Calculated properties

Task: estimate the r2SCAN+rVV10 result for Ga17Te50S33 glass (remark: a learned potential made the glass; the alloy has partly unmixed).
Answer: vibrational entropy S_vib at 300 K 4.93 k_B per atom and phonon zero-point energy 28.4 meV per atom

Task: estimate the r2SCAN+rVV10 result for 86.4SnO2–13.6In2O3 glass (mol%) (remark: a learned potential made the glass).
Answer: vibrational entropy S_vib at 300 K 2.43 k_B per atom and phonon zero-point energy 67.2 meV per atom

Q: What does r2SCAN+rVV10 give for Ge24Se65Te11 glass (remark: a learned potential made the glass)?
A: The vibrational entropy S_vib at 300 K is 5.02 k_B per atom and the phonon zero-point energy is 26.9 meV per atom.

Task: estimate the r2SCAN+rVV10 result for 69.4SiO2–17.6Al2O3–12.9ZrO2 glass (mol%) (remark: a learned potential made the glass; the cells have voids).
Answer: vibrational entropy S_vib at 300 K 1.76 k_B per atom and phonon zero-point energy 96.8 meV per atom

Q: What does r2SCAN give for glassy Co51Fe29B20 (remark: a learned potential made the glass)?
A: The vibrational entropy S_vib at 300 K is 3.01 k_B per atom and the phonon zero-point energy is 48.7 meV per atom.

Q: What does r2SCAN+rVV10 give for amorphous Y35Si30B20Al15 oxide (remark: a learned potential made the glass)?
A: The vibrational entropy S_vib at 300 K is 1.95 k_B per atom and the phonon zero-point energy is 92.5 meV per atom.

Q: What does r2SCAN+rVV10 give for Sb38Ge27S35 glass (remark: a learned potential made the glass)?
A: The vibrational entropy S_vib at 300 K is 4.58 k_B per atom and the phonon zero-point energy is 30.1 meV per atom.

Task: estimate the r2SCAN+rVV10 result for amorphous Hf82Al18 oxide (remark: a learned potential made the glass).
Answer: vibrational entropy S_vib at 300 K 2.31 k_B per atom and phonon zero-point energy 71.1 meV per atom

Task: estimate the r2SCAN+rVV10 result for 65.4ZnO–23.5Ga2O3–11.1HfO2 glass (mol%) (remark: a learned potential made the glass).
Answer: vibrational entropy S_vib at 300 K 2.61 k_B per atom and phonon zero-point energy 63.9 meV per atom

Q: What does r2SCAN+rVV10 give for amorphous Si94P6 oxide (remark: a learned potential made the glass)?
A: The vibrational entropy S_vib at 300 K is 1.68 k_B per atom and the phonon zero-point energy is 105 meV per atom.

Q: What does r2SCAN+rVV10 give for Ge8In5Se87 glass (remark: a learned potential made the glass)?
A: The vibrational entropy S_vib at 300 K is 5.23 k_B per atom and the phonon zero-point energy is 25.1 meV per atom.

Task: estimate the r2SCAN+rVV10 result for Si78C13N9 glass (density 2.483 g/cm³) (remark: a learned potential made the glass).
Answer: vibrational entropy S_vib at 300 K 2.00 k_B per atom and phonon zero-point energy 75.2 meV per atom